First-principles data

At the DFT (r2SCAN) level, wurtzite InN (P63mc) shows a unit cell volume (4 atoms) of 62.64 Å³.

According to DFT (r2SCAN), TiO2 (C2) has a unit cell volume (Z = 10) of 388.2 Å³ and a volume per atom of 12.94 Å³.

At the MACE-MPA-0 (machine-learned potential) level, PdPtNi3 (Pm) shows a unit cell volume of 129.5 Å³, a number of atoms in the cell of 10 and a volume per atom of 12.95 Å³.

According to HSE06+D3(BJ), V3S2Se3Te (Cm) has a unit cell volume (Z = 2) of 336.4 Å³.

At the PET-MAD-S 1.6 (machine-learned potential) level, Hg2SeTe (R3m) shows a unit cell volume (hexagonal axes) of 391.9 Å³ and a number of formula units Z of 3.

At the DFT (LDA) level, BeIn2SnAs2P2 (C2) shows a unit cell volume of 368.9 Å³ and a number of atoms in the cell of 16.

At the PET-OMAD-S (machine-learned potential) level, In2NAs (P3m1) shows a unit cell volume (Z = 1) of 85.42 Å³.

At the hybrid DFT (HSE06) level, La2IrAg (P4/mmm) shows a unit cell volume (Z = 1) of 99.81 Å³.

At the HSE12s level, Ca2GaAl (Cmcm) shows a unit cell volume of 404.4 Å³, a number of formula units Z of 4 and a volume per atom of 25.27 Å³.

At the DFT-PBEsol level, ZrTi2VSi4 (Pmmm) shows a unit cell volume (8 atoms) of 116.6 Å³.

According to r²SCAN+rVV10, Se2I2 (Aea2) has a unit cell volume (Z = 4) of 552.2 Å³.

According to SevenNet-0 (machine-learned potential), GaScO3 (R32) has a unit cell volume (hexagonal axes, Z = 6) of 330.0 Å³.

At the DFT (r2SCAN) level, Na4AsH (Cmc21) shows a unit cell volume of 496.1 Å³ and a number of atoms in the cell of 24.

According to PET-MAD (a learned potential that was trained on r²SCAN), at its own relaxed structure and not DFT's, Nb5Ge3 (I4/mcm) has a unit cell volume of 534.7 Å³ and a number of formula units Z of 4.

According to DFT-PBEsol, InScAl2Se6 (Cm) has a unit cell volume of 472.4 Å³ and a number of atoms in the cell of 20.

According to DFT (r2SCAN), Sr21Ti9O40 (P1) has a unit cell volume of 982.8 Å³ and a number of atoms in the cell of 70.

At the vdW-DF2 level, NbWMo4 (P-1) shows a unit cell volume (Z = 1) of 103.2 Å³ and a volume per atom of 17.20 Å³.

According to MACE-MPA-0 (machine-learned potential), V3GaC (Cmcm) has a unit cell volume (Z = 4) of 238.1 Å³.

At the DFT (r2SCAN) level, TiRh2Al (I4/mmm) shows a unit cell volume of 112.2 Å³ and a number of atoms in the cell of 8.

According to PET-OMAD-S (machine-learned potential), Ga2NP (R3m) has a unit cell volume (hexagonal axes) of 185.8 Å³ and a number of atoms in the cell of 12.

At the r²SCAN+SOC level, SrPdPt3Ag (R3m) shows a unit cell volume (hexagonal axes, 18 atoms) of 332.0 Å³.

According to DFT-PBEsol, TiRuO4 (Cmmm) has a unit cell volume (12 atoms) of 125.3 Å³.

According to DFT (r2SCAN), Hf3ZrRh2 (P4/mmm) has a unit cell volume of 113.4 Å³ and a number of formula units Z of 1.

At the r²SCAN+rVV10 level, CsHBrF (Pm) shows a unit cell volume of 100.1 Å³ and a number of formula units Z of 1.